BeCsAsO4 (Pna21), (110)-oriented surface, terminated by a half-occupied layer of O, with 2 Cs beneath
functional: r2SCAN meta-GGA
calculated E_gap at the surface: 4.09 eV

WZr3N6 (Cmc21)
functional: HSE06 hybrid DFT
E_f: -1.3 eV per atom